BaTe3 (P-421m), (110) surface, ending in half a plane of Ba over Te / r²SCAN+rVV10 / surface energy 0.59 J/m²
BaPd2SnSb (P4/nmm), (100) surface, 9.3 Å film / PBEsol / surface energy 0.83 J/m²
ZnGaGeN3 (P21), (100) surface / r2SCAN / surface energy 1.83 J/m²
(201) monoclinic CoPt surface (C2/m) / r2SCAN / surface energy 1.88 J/m²
CaRhIn2 (Cmcm), (041) surface / r2SCAN / surface energy 0.92 J/m²
(100) monoclinic Ta₂CoSi₂ surface (C2/m), 12.6 Å thick film / PBEsol / surface energy 2.81 J/m²
(100) monoclinic PbIn₁₆Se₇S₁₆ surface (Cm) / r2SCAN (remark: perhaps lowered by a distortion) / surface energy 0.34 J/m²
(110) tetragonal Ir₃CuAl₄ surface (P4/mmm), 8.4 Å thick film / HSE06 (remark: doubtful: it includes the strain energy of another functional's geometry) / surface energy 1.94 J/m²